DFT results

SrCaYBiO6 [P-1] by a photodiode's simulation (drift-diffusion, with HSE06's gap and AMSET on r2SCAN's bands) → bandwidth-efficiency product 0.00 GHz, QE at 355 nm 0.00 %